Calculations on Cs2Ge2Hg3S8 [P-1] with r2SCAN+rVV10 yield a high-frequency edge of the phonon DOS of 407 1/cm, a highest longitudinal-optic mode frequency at the Brillouin zone centre of 407 1/cm, a phonon band center of 172 1/cm, a Debye temperature from the first moment of the phonon density of states of 329 K, a widest phononic band gap of 38 1/cm and a zero-point energy correction of 31.9 meV atom⁻¹. Calculations on BBaNaO3 [C2/m] with DFT-r2SCAN yield a high-frequency edge of the phonon DOS of 1312 1/cm, a highest longitudinal-optic mode frequency at the Brillouin zone centre of 1312 1/cm, a phonon band center of 414 1/cm, a Debye temperature from the first moment of the phonon density of states of 795 K, a widest phononic band gap of 294 1/cm and a zero-point energy correction of 77.1 meV atom⁻¹. Calculations on AgBiP2Se6 [R-3] with r2SCAN+rVV10 yield a high-frequency edge of the phonon DOS of 458 1/cm, a phonon band center of 164 1/cm, a Debye temperature from the first moment of the phonon density of states of 315 K, a widest phononic band gap of 126 1/cm, a zero-point energy correction of 30.6 meV atom⁻¹ and an isochoric specific heat capacity (298 K) of 0.270 J/(g K). Calculations on BaCa2PSb [P4mm] with r2SCAN+rVV10 yield a high-frequency edge of the phonon DOS of 351 1/cm, a highest longitudinal-optic mode frequency at the Brillouin zone centre of 351 1/cm, a phonon band center of 146 1/cm, a Debye temperature from the first moment of the phonon density of states of 280 K, a widest phononic band gap of 0 1/cm and a zero-point energy correction of 27.2 meV atom⁻¹. With DFT-r2SCAN, we obtain for FSSr [Cmce] a high-frequency edge of the phonon DOS of 494 1/cm, a phonon band center of 197 1/cm, a Debye temperature from the first moment of the phonon density of states of 377 K, a widest phononic band gap of 132 1/cm, a zero-point energy correction of 36.6 meV atom⁻¹ and an isochoric specific heat capacity (298 K) of 0.495 J/(g K). Calculations on BBa3O12P3 [Ibca] with DFT-r2SCAN yield a high-frequency edge of the phonon DOS of 1191 1/cm, a highest longitudinal-optic mode frequency at the Brillouin zone centre of 1191 1/cm, a phonon band center of 482 1/cm, a Debye temperature from the first moment of the phonon density of states of 925 K, a widest phononic band gap of 168 1/cm and a zero-point energy correction of 89.7 meV atom⁻¹. Calculations on ThCr2Si2-type LaCo2Si2 [I4/mmm] with DFT-r2SCAN yield a high-frequency edge of the phonon DOS of 380 1/cm, a phonon band center of 228 1/cm, a Debye temperature from the first moment of the phonon density of states of 438 K, a widest phononic band gap of 51 1/cm, a zero-point energy correction of 42.5 meV atom⁻¹ and an isochoric specific heat capacity (298 K) of 0.355 J/(g K). Calculations on WC-type molybdenum mononitride with DFT-r2SCAN yield a high-frequency edge of the phonon DOS of 583 1/cm, a phonon band center of 323 1/cm, a Debye temperature from the first moment of the phonon density of states of 620 K, a widest phononic band gap of 0 1/cm, a zero-point energy correction of 60.1 meV atom⁻¹ and an isochoric specific heat capacity (298 K) of 0.365 J/(g K). With DFT-r2SCAN, we obtain for barium indium iridium oxide (Ba2InIrO6) [C2/m] (remark: has imaginary modes; may be too low, without LO-TO splitting) a high-frequency edge of the phonon DOS of 769 1/cm. Calculations on aluminum monoselenide [P-6m2] with r2SCAN+rVV10 yield a high-frequency edge of the phonon DOS of 461 1/cm, a phonon band center of 218 1/cm, a Debye temperature from the first moment of the phonon density of states of 418 K, a widest phononic band gap of 87 1/cm, a zero-point energy correction of 40.5 meV atom⁻¹ and an isochoric specific heat capacity (298 K) of 0.420 J/(g K). Calculations on Ta2S3 [P6322] with DFT-r2SCAN (remark: may be too low, without LO-TO splitting) yield a high-frequency edge of the phonon DOS of 420 1/cm. With DFT-r2SCAN, we obtain for O6PSrV [P21/c] a high-frequency edge of the phonon DOS of 1168 1/cm, a highest longitudinal-optic mode frequency at the Brillouin zone centre of 1168 1/cm, a phonon band center of 452 1/cm, a Debye temperature from the first moment of the phonon density of states of 868 K, a widest phononic band gap of 156 1/cm and a zero-point energy correction of 84.1 meV atom⁻¹.